Simulation summary

compound, space group, case, method, remark, result
Y-Cu-Ag compound Y4CuAg3, "P4/mmm, No. 123", -, r²SCAN, -, reflectance at a wavelength of 450 nm 36 %; reflectance at a wavelength of 550 nm 38 %; reflectance at a wavelength of 633 nm 51 %; reflectance at a wavelength of 650 nm 54 %
ZrAsO4, "Cm, No. 8", calculated at 300 K, r²SCAN, -, heat-carrier mean free path (median) 25 nm; median speed of heat-carrying phonons 2.8 km/s; median phonon lifetime (heat-carrying modes) 7.8 ps
scandium titanium niobium oxide (ScTiNbO6), "Pmmn, No. 59", spin-restricted, r²SCAN, -, mass density 4.57 g/cm^3; cohesion energy 6.89 eV atom⁻¹
RhAsTe, P213, -, r²SCAN, -, optical dielectric constant 21.9; ε_ionic 4.87; real part of the refractive index 4.68; optical anisotropy Δn 0.000; optical reflectivity at photon energies below Eg 0.420; optical polarizability 12.5 Å³ per formula unit
hafnium oxide (Hf5O2), "C2/c, No. 15", (20-1) face, r2SCAN+rVV10, -, surface energy per unit area 2.2 J/m²
copper beryllium tin sulfide (Cu2BeSnS4), "I-4, No. 82", -, the RPA on formation and cohesion (on r2SCAN's orbitals), from white Sn, ACFDT-RPA formation energy -0.68 eV atom⁻¹
SnGe2Si5, P-42m, +1% uniaxial strain along [001], r2SCAN0, -, calculated smallest valence-to-conduction band gap at the same k-point 1.466 eV
chromium niobium iodide (CrNbI6), "Cm, No. 8", -, r2SCAN+U+rVV10, -, m* of holes at 5° from the a-axis 5.6 m_0; hole effective mass at 5° from the normal to the ab plane 13 m_0; hole effective mass along [010] 15 m_0